First-principles data

HoAg2Ga [F-43m] by DFT (r2SCAN) (remark: 4f moments left out) -> magnetic moment 0.00 μB/atom